Calculated properties

compound & method & theoretical Eg(first layer) [eV] & theoretical Eg(second layer) [eV] \\
\hline
junction between YLuO₃ and Sr₀.₅Pb₀.₅Zr₀.₅Ge₀.₅O₃ on a (001) YLuO₃ substrate & a dielectric-dependent hybrid + SOC & 6.357 & 4.603 \\